Computed values

EuThV2O8 in I-4m2 by HSE06 → theoretical minimum direct band gap 0.55 eV